## Ra2MgBr6 (radium magnesium bromide) (space group P21/c, no. 14)
r2SCAN+rVV10 results
volume of the conventional unit cell (18 atoms): 602.8 Å³

## intermetallic ZrGaAl (space group Pmma, no. 51)
HISS results
unit cell volume (Z = 2): 106.5 Å³

## Sr2MnTaO6 (space group Fm-3m)
DFT (PBEsol) results
remark: doubtful
volume of the unit cell: 471.3 Å³
number of formula units Z: 4
volume per atom: 11.78 Å³

## BaP2 (barium phosphide) (space group I41/amd, no. 141)
DFT (PBEsol) results
cell volume (Z = 4): 287.1 Å³

## Mg4La4Li3CdIn4 (space group P-43m, no. 215)
PET-OMat-S (machine-learned potential) results
cell volume V (16 atoms): 411.0 Å³
volume per atom: 25.69 Å³

## WPtTe4 (tungsten platinum telluride) (space group P-3m1, no. 164)
PET-OMat-S (machine-learned potential) results
remark: doubtful: it relaxed to a cell whose proportions differ from the given one's by over 8%
unit cell volume: 169.9 Å³
number of atoms in the cell: 6

## HfTaCN (space group R3m, no. 160)
r2SCAN meta-GGA results
cell volume V (hexagonal axes): 137.0 Å³
number of formula units Z: 3

## K2MgH3F (space group Immm, no. 71)
HSE06 hybrid DFT results
cell volume (14 atoms): 220.0 Å³

## intermetallic AuZn5 (space group P21/m, no. 11)
r2SCAN meta-GGA results
unit-cell volume (Z = 2): 179.8 Å³

## β-tungsten monoboride
DFT (PBE) results
unit cell volume (Z = 4): 84.08 Å³
volume per atom: 10.51 Å³

## NiAs-type scandium monotelluride
r2SCAN meta-GGA results
unit-cell volume: 103.0 Å³
number of atoms in the cell: 4

## Ba4Au2AsP (space group P2/m, no. 10)
PET-MAD-S 1.6+D3(BJ) (machine-learned potential) results
unit-cell volume: 289.1 Å³
number of formula units Z: 1
volume per atom: 36.14 Å³